First-principles data

Crystal & Symmetry & Method & Electron occupation of the 5s subshell per tin atom & Band center ε_5s − E$_{VBM}$ of occupied Sn states [eV] & Electron occupation of the 5p subshell per tin atom & Electron occupation of the 5s subshell per tellurium atom & Band center ε_5s − E$_{VBM}$ of occupied Te states [eV] & Electron occupation of the 5p subshell per tellurium atom \\
\hline
Ca$_{3}$SnTe$_{4}$ & P4/mmm, #123 & r2SCAN+rVV10 & 1.9 & -6.16 & 1.9 & 1.8 & -11.10 & 5.1 \\